DFT results

We ran r²SCAN on BaLa2VN4 (barium lanthanum vanadium nitride) in No. 63 and found that its magnetic moment on the vanadium atom is 0.24 μ_B. When Sc2Se3 (scandium selenide) in No. 70 is calculated with r2SCAN with spin–orbit coupling (remark: The undoped crystal's own electrons and holes change the coefficient by 10 μV/K or more up to 10¹⁸ per cm³ at 900 K, and the second set's often at heavier doping and lower temperature too. Those values hang on the gap, and on giving electrons and holes the same relaxation time. r2SCAN usually makes a gap too narrow. HSE06 gives these bands a gap of 1.30 eV), the conductivity-to-relaxation-time ratio (undoped, a direction, 600 K) is 0.0022 ×10¹⁸ per Ω m s, the conductivity-to-relaxation-time ratio (undoped, a direction, 900 K) is 0.061 ×10¹⁸ per Ω m s, the σbb/τ at zero doping and T = 600 K is 0.0023 ×10¹⁸ per Ω m s, the σbb/τ at zero doping and T = 900 K is 0.060 ×10¹⁸ per Ω m s, the undoped electrical conductivity over relaxation time along the c axis at 600 K is 0.0021 ×10¹⁸ per Ω m s and the undoped electrical conductivity over relaxation time along the c axis at 900 K is 0.055 ×10¹⁸ per Ω m s. When CaAg9Bi2 intermetallic in No. 166 is calculated with r²SCAN, the L* value is 86, the CIE a* is -2, the color parameter b* is 14 and the chroma C* is 14. When AlSiS in R-3m is calculated with r2SCAN with spin–orbit coupling (remark: The undoped crystal's own electrons and holes change the coefficient by 10 μV/K or more up to 10¹⁸ per cm³ at 900 K, and the second set's often at heavier doping and lower temperature too. Those values hang on the gap, and on giving electrons and holes the same relaxation time. r2SCAN usually makes a gap too narrow. HSE06 gives these bands a gap of 1.47 eV), the undoped electrical conductivity over relaxation time at 600 K is 0.00025 ×10¹⁸ per Ω m s and the undoped electrical conductivity over relaxation time at 900 K is 0.015 ×10¹⁸ per Ω m s.